According to DFT (r2SCAN), Hf3BN2 (space group Immm) has an E_surf for the lowest-energy termination of the most easily formed face in the N-rich limit of 1.67 J m⁻² and a N-rich-limit work function ϕ of the energetically favoured termination of the easiest-to-form face of 3.11 eV.